DFT results

| Crystal | Space group | Functional | Result |
|---|---|---|---|
| TaNbAs$_2$Se$_2$ | C2/c, #15 | vdW-DF-cx | cell volume 456.3 Å³; number of formula units Z 4; volume per atom 19.01 Å³ |
| calcium silver magnesium fluoride Ca$_5$Ag$_4$Mg$_5$F$_{24}$ | P2$_1$/c, #14 | r2SCAN meta-GGA | cell volume 948.5 Å³; number of formula units Z 2 |